Simulation summary

- Ni2SiO4 (space group Fd-3m), O 1s core level: DFT-HSE06 binding energy relative to the valence band maximum 527.94 eV
- SrTiO3 (space group #74), Ti 2p core level, reference: titanium, in space group 194: DFT-r2SCAN binding energy relative to the valence band maximum 455.41 eV, core-level ΔE_b 1.61 eV, core-level binding energy shift due to initial-state effects -0.16 eV, final-state contribution to the CLS 1.77 eV
- Y2(CN2)3 (space group #12), C 1s core level: DFT-HSE06 binding energy relative to the valence band maximum 284.86 eV